compound	space group	theory	result
CrCuTe2	P4/mmm	PBEsol	cell volume (4 atoms) 83.70 Å³
In4GaP4As	R3m	PET-MAD-S 1.6 (machine-learned potential)	cell volume (hexagonal axes) 753.9 Å³; number of atoms in the cell 30; volume per atom 25.13 Å³
Ba2SbTaO6	R-3	MACE-MPA-0 (machine-learned potential)	cell volume (hexagonal axes) 475.1 Å³; number of atoms in the cell 30; volume per atom 15.84 Å³
defect chalcopyrite In2Te4Zn	-	r²SCAN	cell volume 480.6 Å³; number of formula units Z 2; volume per atom 34.33 Å³
C2TaTi	R-3m	r²SCAN	cell volume (hexagonal axes, 12 atoms) 128.2 Å³; volume per atom 10.68 Å³
BeGe2P2	C2	r2SCAN+rVV10	cell volume (60 atoms) 1102 Å³
AsAuCu2Se4	P-42m	PBE	cell volume (8 atoms) 188.8 Å³
Cl2F4Rb2Te	I4/mmm	r2SCAN+rVV10	cell volume 469.8 Å³; number of formula units Z 2